Computed values

When amorphous Co74B26 is calculated with r2SCAN meta-GGA (remark: a learned potential made the glass), the lattice vibrational entropy at 300 K is 2.86 k_B per atom and the zero-point energy (ZPE) is 52.6 meV per atom.
We ran r2SCAN meta-GGA on Ti4InSbN2 (P-6m2) and found that its energy above the convex hull is 85 meV per atom, its cohesive energy is 5.31 eV atom⁻¹, its electronic density of states at the Fermi level N(E_F) is 0.77 per eV per atom, its bare Sommerfeld coefficient is 14.56 mJ/(mol K²), its ρ_calc is 6.52 g cm⁻³ and its formation energy per atom including spin-orbit coupling is -1.156 eV atom⁻¹.
When CrSbSe4 (C2/m) is calculated with r²SCAN+rVV10, the lattice vibrational entropy at 50 K is 23.4 J/(mol K), the lattice vibrational entropy at 100 K is 74.4 J/(mol K), the lattice vibrational entropy at 200 K is 156.6 J/(mol K), the lattice vibrational entropy at 298 K is 211.8 J/(mol K), the lattice vibrational entropy at 600 K is 313.2 J/(mol K) and the lattice vibrational entropy at 1000 K is 389.4 J/(mol K).
When Si2(CN2)N2 (Cc) is calculated with a learned potential, harmonic, at constant volume, without any electrons' part, on a structure that the potential relaxed and DFT didn't, the harmonic heat capacity at 298 K by a learned potential is 95.9 J/(mol K).